Simulation summary

Compound & Symmetry & System & Functional & Number of singly occupied orbitals in the +1 charge state & Number of singly occupied orbitals in the 0 charge state \\
\hline
UO2Cl2 & Pnma & interstitial H & r2SCAN with HSE06 band edges & 0.00 & 1 \\